Calculated properties

SnNiTb (101) (Pnma)
functional: RPBE
adsorption energy of CO by RPBE: -1.84 eV

Sn2Ti6O (101) (I4/mmm)
functional: RPBE
adsorption energy of CO by RPBE: -2.06 eV